1. Sc3YO (space group P21/c): r2SCAN mass that the first step takes up as Mg 5.1 %